CaAg11V12F72 (space group C2/m) by r²SCAN (remark: the magnetic order is undecided) => magnetic moment per formula unit 1.00 μB
BeIr (space group No. 221) by GGA-PBE => magnetic moment per formula unit 0.00 μB
TiErSi (space group No. 129) by mBEEF => magnetic moment per formula unit 3.44 μB
CdBaCs2Sb2 (space group No. 26) by r²SCAN+rVV10 => magnetic moment per formula unit 0.00 μB
iron pyrite (FeS2) by revTPSS => magnetic moment per formula unit 0.00 μB
In3AlS6 (space group R3) by r²SCAN => magnetic moment per formula unit 0.00 μB
La6As4P (space group No. 63) by r²SCAN+rVV10 => magnetic moment per formula unit 0.83 μB
Cs2NaCO3F (space group No. 5) by r²SCAN => magnetic moment per formula unit 0.00 μB
VTiKCl6 (space group No. 15) by r²SCAN+U+rVV10 => magnetic moment per formula unit 0.00 μB
AlTh2H4 (space group No. 140) by r²SCAN => magnetic moment per formula unit 0.00 μB
RuSnSr2O6 (space group No. 12) by GGA-PBEsol (remark: another spin order may be lower) => magnetic moment per formula unit 2.0 μB
IrO(OH) (space group Pmn21) by r²SCAN+D4 => magnetic moment per formula unit 0.00 μB
AlBiSe3 (space group No. 14) by HSE06+D3 => magnetic moment per formula unit 0.00 μB
CuCe3Si2 (space group No. 62) by r²SCAN (remark: the magnetic order is undecided) => magnetic moment per formula unit 1.65 μB
SrCl2 (space group No. 129) by r²SCAN+rVV10 => magnetic moment per formula unit 0.00 μB
IrCo2Mn (space group No. 129) by r²SCAN => magnetic moment per formula unit 5.95 μB
NaAs2F7 (space group Pnnm) by r²SCAN+rVV10 => magnetic moment per formula unit 0.00 μB
ErZn2 (space group Imma) by r²SCAN (remark: 4f moments left out) => magnetic moment per formula unit 0.00 μB
NdRh2P2 (space group P4/nmm) by WC (remark: other calculations of this phase find no net moment) => magnetic moment per formula unit 3.20 μB
TaMnFeSi (space group F-43m) by r²SCAN => magnetic moment per formula unit 0.00 μB
NiC2N2Se2 (space group No. 12) by HSE (remark: another spin order may be lower) => magnetic moment per formula unit 2.00 μB
LaHS (space group P63/mmc) by r²SCAN => magnetic moment per formula unit 0.00 μB
MoNbO4 (space group No. 65) by r²SCAN => magnetic moment per formula unit 0.00 μB
Mn2CuGe (space group P4/mmm) by HSEsol (remark: doubtful: it relaxed to a cell whose proportions differ from the given one's by over 8%; other calculations of this phase find no net moment) => magnetic moment per formula unit 8.42 μB
Mn2CoO4 (space group No. 141) by r²SCAN => magnetic moment per formula unit 5.00 μB
CsNa2BO3 (space group Pmmn) by r²SCAN => magnetic moment per formula unit 0.00 μB
Al6CrTi (space group No. 123) by TASK => magnetic moment per formula unit 2.38 μB
MnSrLiCl6 (space group No. 5) by r²SCAN+U+rVV10 => magnetic moment per formula unit 4.00 μB
W3Fe5 (space group No. 229) by BLYP (remark: another spin order may be lower) => magnetic moment per formula unit 8.90 μB
B8O (space group No. 8) by r²SCAN => magnetic moment per formula unit 0.00 μB
TiNbPd6 (space group P4/mmm) by r²SCAN => magnetic moment per formula unit 0.00 μB
Y2CuTe3Cl (space group P3m1) by r²SCAN => magnetic moment per formula unit 0.00 μB